First-principles data

Formula & Space group & System & Functional & Remark & Result \\
\hline
Tl$_{2}$At$_{3}$ & I4$_{1}$/amd, tetragonal & - & vdW-DF-cx & doubtful: it includes the strain energy of another functional's geometry & formation energy -0.55 eV/atom \\
AuCu3-type USn$_{3}$ & - & - & r²SCAN & - & net magnetic moment 0.00 μB/atom \\
Pt8Ag & P-31m & (0001) surface & r²SCAN & - & work function 5.73 eV \\
CoNi$_{3}$GeSi$_{3}$ & R3, rhombohedral & (0001)-plane biaxial strain: +3%, cell clamped out of plane & PBEsol & - & density of states within about 0.2 eV of the Fermi level 0.425 states/eV per atom; energy relative to the unstrained cell 26.08 meV/atom; mean in-plane stress, positive in tension 11.35 GPa \\
Li4NiMn3(PO4)4 & Pm & - & r2SCAN+U & - & energy above hull 3 meV/atom; density 3.56 g/cm³ \\
LiSrB9O15 & R3c & - & r²SCAN & - & bulk modulus 43 GPa \\
Ba$_{3}$HfF$_{10}$ & Cmcm, orthorhombic & K$_{Ba}$ defect, 4c position, (x, y, z) = (0, 0.11, 0.25), growth chemical potentials minimizing the defect's E$_{form}$ & r2SCAN with HSE06 band edges & further charges may be stable & formation energy with Fermi level in mid gap -1.65 eV \\
BaCF & C2/m & +2.4% biaxial strain in the (001) plane & r²SCAN & - & volume 22.0 Å³/atom \\
Cs$_{2}$CrVS$_{4}$ & Fddd, orthorhombic & - & r2SCAN+rVV10 shifted to the HSE06 gap & - & refractive index at long wavelengths 2.37; electronic permittivity 5.63; refractive index at 589 nm 2.67; birefringence at long wavelengths 0.604; birefringence at 589 nm 1.518; onset of direct absorption at 1 per μm 1.28 eV \\
Sr$_{2}$Y$_{3}$Te$_{6}$ & C2/m, monoclinic & - & r2SCAN+rVV10 & - & shear modulus 24.7 GPa; Young's modulus 61.2 GPa; Poisson ratio 0.24; density 5.26 g/cm³; hydrostatic bulk modulus 39.3 GPa; universal anisotropy index 1.1 \\
Sn2OBr2 & C2/m & - & mBEEF & - & hole mass (harmonic mean over directions) 0.783 m_e \\
Li$_{2}$CaGeO$_{4}$ (lithium calcium germanate) & I$\bar{4}$2m, tetragonal & Nd$_{Ca}$ defect, under the most favorable growth conditions for the defect & r2SCAN with HSE06 band edges & - & formation energy with Fermi level at valence band top (charge +1) -3.50 eV; formation energy with Fermi level at valence band top (charge -1) 6.97 eV \\
(10$\bar{1}$) double perovskite LiLa$_{2}$SbO$_{6}$ surface & - & top layer O, then O & r²SCAN & - & outer atoms move out from slab middle (O) -0.37 Å \\
Cu$_{2}$SnTe$_{3}$ & Cm, monoclinic & Na$_{Sn}$ defect, 1/5 substitution & vdW-DF2 & - & density of states within about 0.4 eV of the Fermi level 0.370 states/eV per atom \\
Cr$_{2}$GeSeO$_{8}$ & Cmmm, orthorhombic & - & r2SCAN+U & - & calculated band gap 0.92 eV \\
Co$_{3}$TaO$_{6}$ & R3, rhombohedral & - & r2SCAN+U & - & density 7.28 g/cm³; energy above competing phases 67 meV/atom \\